Simulation summary

With r²SCAN, we obtain for RhCu5Al6 (Cmmm) a width of hyperbolic range of 0.00 eV and a mean interband ε2 from 800 to 2500 nm of 40.
With r²SCAN, we obtain for Ca3Pd8Sb (R3m) a width of hyperbolic range of 0.00 eV and a mean interband ε2 from 800 to 2500 nm of 36.
With r²SCAN, we obtain for ScMg3Au2 (Pmc21) a width of hyperbolic range of 0.00 eV and a mean interband ε2 from 800 to 2500 nm of 48.
With r²SCAN+rVV10, we obtain for Ca2BiS (R-3m) a width of hyperbolic range of 0.64 eV and a mean interband ε2 from 800 to 2500 nm of 4.3.
Calculations on Y2RhPt (P4/mmm) with r²SCAN yield a width of hyperbolic range of 0.00 eV and a mean interband ε2 from 800 to 2500 nm of 22.
Calculations on CaPt2GaSn (P4/nmm) with r²SCAN yield a width of hyperbolic range of 0.00 eV and a mean interband ε2 from 800 to 2500 nm of 39.
With r²SCAN+rVV10, we obtain for AgSn2Bi (P4/mmm) a width of hyperbolic range of 0.00 eV and a mean interband ε2 from 800 to 2500 nm of 57.
Calculations on Hf2Ta3Ru (P63/mmc) with r²SCAN yield a width of hyperbolic range of 0.00 eV and a mean interband ε2 from 800 to 2500 nm of 50.